First-principles data

Formula	Space group	Functional	Result
Ba2Bi3Pd5	No. 72	r2SCAN+rVV10	mean Bader charge (Ba) 1.30 e; mean Bader charge (Pd) -0.54 e; mean Bader charge (Bi) 0.04 e
Si3Ti13	No. 25	r2SCAN meta-GGA	mean Bader charge (Ti) 0.45 e; mean Bader charge (Si) -1.97 e
CrVW2	No. 225	r2SCAN meta-GGA	mean Bader charge (V) 0.73 e; mean Bader charge (W) -0.48 e; mean Bader charge (Cr) 0.24 e
F13Hf2Na5	No. 12	r2SCAN meta-GGA	mean Bader charge (Na) 0.91 e; mean Bader charge (Hf) 2.91 e; mean Bader charge (F) -0.80 e
CaFGe	No. 166	r2SCAN meta-GGA	mean Bader charge (Ca) 1.56 e; mean Bader charge (Ge) -0.67 e; mean Bader charge (F) -0.88 e
NiPtScZr	No. 216	r2SCAN meta-GGA	mean Bader charge (Sc) 1.60 e; mean Bader charge (Zr) 1.60 e; mean Bader charge (Ni) -1.06 e; mean Bader charge (Pt) -2.15 e
Fe4P2Zr	No. 136	r2SCAN meta-GGA	mean Bader charge (Zr) 1.70 e; mean Bader charge (Fe) 0.22 e; mean Bader charge (P) -1.29 e
Au3Ge2La	No. 12	r2SCAN meta-GGA	mean Bader charge (La) 1.68 e; mean Bader charge (Au) -0.64 e; mean Bader charge (Ge) 0.12 e
Ba3InIr	No. 14	r2SCAN meta-GGA	mean Bader charge (Ba) 0.99 e; mean Bader charge (Ir) -1.46 e; mean Bader charge (In) -1.52 e
BiMnO4	No. 88	r2SCAN+U	mean Bader charge (Bi) 2.13 e; mean Bader charge (Mn) 2.01 e; mean Bader charge (O) -1.03 e
FH5K2Si	No. 107	r2SCAN meta-GGA	mean Bader charge (K) 0.85 e; mean Bader charge (Si) 2.92 e; mean Bader charge (H) -0.74 e; mean Bader charge (F) -0.91 e
Ag4Ca2Mg5	No. 69	r2SCAN meta-GGA	mean Bader charge (Ca) 1.39 e; mean Bader charge (Mg) 1.22 e; mean Bader charge (Ag) -2.23 e